First-principles data

- Cm₂BrCl₅ in Pm: r²SCAN+rVV10 M_tot 0.00 μB per formula unit